First-principles data

According to PBE, PdCo4Si10 (I4/mmm) has a unit cell volume (Z = 2) of 402.9 Å³. According to r2SCAN, trigonal Pt9Li2Ag (P-3m1) has a unit cell volume (Z = 1) of 177.5 Å³. According to MACE-MPA-0 (machine-learned potential), theta-MnN (I4/mmm) has a unit cell volume (Z = 2) of 36.38 Å³. At the r2SCAN level, LaAu4Al8Ge (I4/mmm) shows a unit cell volume (Z = 4) of 1058 Å³ and a volume per atom of 18.89 Å³. According to r2SCAN, orthorhombic ZrReN3 (Cmcm) has a unit cell volume of 209.8 Å³, a number of atoms in the cell of 20 and a volume per atom of 10.49 Å³. According to PBE, hexagonal HfWN2 (P-6) has a unit cell volume (12 atoms) of 140.0 Å³. At the r2SCAN level, trigonal Sc24Mg8B32F3 (P3m1) shows a unit cell volume (Z = 1) of 875.0 Å³. According to PBEsol, SiSn (R3m) has a unit cell volume (hexagonal axes) of 804.3 Å³ and a number of formula units Z of 15. According to TPSS, rocksalt vanadium nitride has a unit cell volume (8 atoms) of 69.77 Å³. According to PBE, monoclinic La2MgFeO6 (P21/c) has a unit cell volume (Z = 2) of 247.4 Å³. According to r2SCAN, tetragonal Ti2Ta2In (I4/mmm) has a unit cell volume (10 atoms) of 182.1 Å³. At the r²SCAN+rVV10 level, rhombohedral MgTl2O2 (R-3m) shows a unit cell volume (hexagonal axes, Z = 3) of 249.3 Å³. At the r2SCAN level, tetragonal LiCu2P2 (I4/mmm) shows a unit cell volume of 140.8 Å³ and a number of formula units Z of 2. According to r2SCAN, AgCuHgSnSe4 (I-4) has a unit cell volume (Z = 2) of 421.9 Å³. According to r2SCAN, trigonal NaSrZnSiC6 (P-3m1) has a unit cell volume of 280.4 Å³ and a number of atoms in the cell of 20. According to r2SCAN, trigonal Mn4Fe2Ga3 (P-3m1) has a unit cell volume of 122.2 Å³ and a number of atoms in the cell of 9.